Computed values

We ran DFT (r2SCAN) on tetragonal BiLi₂Mg in #123 and found that its unit cell volume is 83.77 Å³ and its number of atoms in the cell is 4.

We ran rev-vdW-DF2 on Bi2SSe2 in R3m and found that its unit-cell volume (hexagonal axes) is 419.7 Å³ and its number of atoms in the cell is 15.